DFT results

| compound | symmetry | method | result |
|---|---|---|---|
| Co7Ni | Immm | SevenNet-l3i5 (machine-learned potential) | unit-cell volume (Z = 2) 173.6 Å³ |
| Y-Ir-Cu compound Y₄Ir₃Cu | P4/mmm, tetragonal | r2SCAN | unit-cell volume 161.1 Å³; number of formula units Z 1 |
| francium americium tantalum oxide FrAm₂Ta₃O₁₀ | P4/mmm, tetragonal | r2SCAN | unit-cell volume 242.4 Å³; number of atoms in the cell 16 |
| calcium osmium carbide Ca₂OsC | Immm, orthorhombic | r2SCAN+rVV10 | unit-cell volume (8 atoms) 190.3 Å³ |
| La₅As₂O₁₀Cl | C2/m, monoclinic | r2SCAN | unit-cell volume (36 atoms) 605.2 Å³ |
| Ta-Mo compound TaMo₅ | P2/m, monoclinic | PET-OMAD-S (machine-learned potential) | unit-cell volume 94.00 Å³; number of formula units Z 1 |
| HgGaSbSe | R3m | r2SCAN50 | unit-cell volume (hexagonal axes) 334.8 Å³; number of formula units Z 3 |
| CdThBr6 | P-31c | r2SCAN+D4 | unit-cell volume (16 atoms) 557.1 Å³ |
| HfSnO4 | Pmmn | PBEsol | unit-cell volume 133.7 Å³; number of formula units Z 2 |
| Ta-W compound TaW₃ | Cmmm, orthorhombic | PBE | unit-cell volume 132.5 Å³; number of formula units Z 2; volume per atom 16.56 Å³ |
| aluminum niobium molybdenum oxide AlNbMoO₇ | R3, rhombohedral | r2SCAN | unit-cell volume (hexagonal axes) 576.9 Å³; number of formula units Z 3 |
| vanadium gold copper carbide V₄AuCuC₂ | P-6m2, hexagonal | r2SCAN | unit-cell volume (8 atoms) 94.78 Å³ |
| ZrNiGe2 | Pmc21 | revTPSS | unit-cell volume 126.1 Å³; number of atoms in the cell 8; volume per atom 15.76 Å³ |
| lead tin magnesium sulfide PbSn₂MgS₄ | P2/m, monoclinic | PBEsol | unit-cell volume 182.9 Å³; number of atoms in the cell 8; volume per atom 22.86 Å³ |
| Co-Ag-Cu compound Co₂AgCu | P-6m2, hexagonal | PBE | unit-cell volume (4 atoms) 52.43 Å³ |
| Ti-Ru-Rh-Al compound TiRu₂RhAl₂ | P4mm, tetragonal | PBEsol | unit-cell volume 81.58 Å³; number of formula units Z 1; volume per atom 13.60 Å³ |
| hafnium palladium silicide Hf₃PdSi₃ | C2/m, monoclinic | MACE-MPA-0 (machine-learned potential) | unit-cell volume (28 atoms) 471.7 Å³ |
| KSc2AsTe2 | P-3m1 | r2SCAN | unit-cell volume 167.2 Å³; number of atoms in the cell 6; volume per atom 27.87 Å³ |
| Ga₃NAs₂ | I-4m2, tetragonal | PBE+D3(BJ) | unit-cell volume (Z = 2) 225.2 Å³; volume per atom 18.77 Å³ |
| NiCr₃(PO₄)₄ | Pm, monoclinic | r2SCAN+U | unit-cell volume 258.2 Å³; number of atoms in the cell 24 |
| MgHg₅S₃Se₃ | P3m1, trigonal | r2SCAN-L | unit-cell volume (12 atoms) 333.4 Å³ |
| CrSiO₃(OH) | Pm, monoclinic | r2SCAN | unit-cell volume (Z = 1) 54.53 Å³; volume per atom 7.790 Å³ |
| Hf-Tl compound Hf₃Tl | I4/mmm, tetragonal | r2SCAN | unit-cell volume 174.6 Å³; number of atoms in the cell 8 |
| Sc6WO12 | R-3 | MACE-MPA-0 (machine-learned potential) | unit-cell volume (hexagonal axes, Z = 3) 669.4 Å³ |